crystal  space group  system  method  remark  result
Sc₂In₃GaN₆  Pm  neutral In_Sc (site 2 of 2), 24-atom supercell  HSE06  -  calculated largest gap near EF 1.480 eV; calculated HOMO-LUMO energy gap ΔEHL 1.480 eV
CoRhPd  I4mm  -  r2SCAN  -  Co local moment 2.28 Bohr magnetons; Rh local moment 0.94 Bohr magnetons; Pd local moment 0.37 Bohr magnetons
Li₅PS  P4/mmm  ε_[001] = -0.8%, uniaxial  vdW-DF-cx  -  E_strained − E_unstrained 0.200 meV atom⁻¹; axial stress under uniaxial loading (tensile positive) -0.469 GPa
CsKSnSe₂S  C2/m  -  r²SCAN+rVV10  -  shortest Sn–Se distance 2.46 Å; shortest Sn–S distance 2.49 Å; shortest K–Se distance 3.22 Å; shortest Cs–Se distance 3.57 Å
CsMgZnBO3Br2  R3  -  PBE0  -  lowest optical phonon frequency at Γ (imaginary shown as negative) 33.10 cm⁻¹
Nb₄FeBi₂  I4/mcm  -  r2SCAN  -  number of electrons in occupied 6p states per Bi atom 3.4; occupied Bi 6p band center relative to the Fermi level -3.43 eV
Al₃As₂Sb  Pm  neutral V_As (site 4 of 4), relative to the pure elements, supercell of 48 atoms  MS-PBEl  doubtful: it includes the strain energy of another functional's geometry  E_f 4.1 eV
SrAg₂PuF₈  Pmmm  -  r2SCAN  -  calculated electronic band gap 0.7 eV
rhombohedral Sb₂Te₃(0001) on a monoclinic ScAl₃N₄(010) [wurtzite (11-20)] substrate  -  -  r²SCAN+rVV10 with HSE06 band edges  -  hole barrier from the film into the substrate 1.25 eV; electron barrier from the substrate into the film -3.58 eV
Fe₂Co  Cmmm  -  PBEsol  -  electronic mean free path λ at T = 300 K weighted by contribution to the current 48 nm; current polarization (j_maj − j_min)/(j_maj + j_min) 88 %
GeAsP  P2₁  electrons in the conduction band  r²SCAN + SOC  The undoped crystal's own electrons and holes change the coefficient by 10 μV/K or more up to 10¹⁸ per cm³ at 900 K, and the second set's often at heavier doping and lower temperature too. Those values hang on the gap, and on giving electrons and holes the same relaxation time. r2SCAN usually makes a gap too narrow. HSE06 gives these bands a gap of 1.42 eV  Seebeck coefficient (1e+18 cm⁻³ doping, 900 K) -592 uV/K; Seebeck coefficient (1e+19 cm⁻³ doping, 900 K) -408 uV/K; Seebeck coefficient (1e+20 cm⁻³ doping, 900 K) -221 uV/K; Seebeck coefficient (1e+21 cm⁻³ doping, 900 K) -97 uV/K
Na₂TlNp₃Se₆  C2/m  -  r²SCAN+rVV10  -  energy above hull (E_hull) 19 meV atom⁻¹; energy of cohesion 4.56 eV/atom; volumetric mass density 7.04 g/cm³; formation energy E_f calculated with spin–orbit coupling (SOC) -1.531 eV/atom